Simulation summary

Ba₂MgPd (R3m, #160) / r2SCAN+rVV10 / field gradient's asymmetry (Mg) 0.00 / field gradient's asymmetry (Pd) 0.00
HfRhIr₂ (P4/mmm, #123) / r2SCAN / field gradient's asymmetry (Hf) 0.00 / field gradient Vzz (Rh) -2.57 ×10²¹ V/m² / field gradient's asymmetry (Rh) 0.00
PtGeSb (P2₁/c, #14) / r2SCAN / field gradient's asymmetry (Ge) 1 / field gradient Vzz (Sb) 8.51 ×10²¹ V/m² / field gradient's asymmetry (Sb) 0.78 / quadrupole coupling size (Sb) 112 MHz / highest NQR line (Sb) 30.6 MHz
PrPt₄B (P6/mmm, #191) / r2SCAN / field gradient's asymmetry (B) 0.00
K₄MgU₃O₁₂ (Im3̄m, #229) / r2SCAN / field gradient's asymmetry (U) 0.00
SrLa (R-3m) / r2SCAN / field gradient's asymmetry (Sr) 0.00 / field gradient's asymmetry (La) 0.00